First-principles data

We ran r2SCAN on Ni3RhAl4 [Im-3m, #229] and found that its unit cell volume is 195.4 Å³ and its number of atoms in the cell is 16.
When Sc3FeC4 [Immm] is calculated with r2SCAN, the unit cell volume (16 atoms) is 179.7 Å³.